Calculated properties

Within r²SCAN, CoRhGe (Cmcm) is found to have a ΔE_f of -0.26 eV atom⁻¹.